First-principles data

r2SCAN with the coupling to phonons predicts that YZrAl6 (P4/mmm, no. 123) has a r2SCAN Sommerfeld coefficient of 7.31 mJ/(mol K²).